First-principles data

Crystal; Space group; Theory; Result
tetragonal Ca2OsO6; P42/mnm; r2SCAN meta-GGA; "field gradient Vzz (Ca) -1.77 ×10²¹ V/m²; field gradient's asymmetry (Ca) 0.61; quadrupole coupling size (Ca) 1.74 MHz; highest NQR line (Ca) 0.359 MHz"
trigonal LiTlHfF6; P-31c; r2SCAN meta-GGA; "field gradient Vzz (Li) -0.061 ×10²¹ V/m²; field gradient's asymmetry (Li) 0.00; quadrupole coupling size (Li) 0.059 MHz; highest NQR line (Li) 0.029 MHz; field gradient Vzz (Tl) -5.46 ×10²¹ V/m²; field gradient's asymmetry (Tl) 0.00"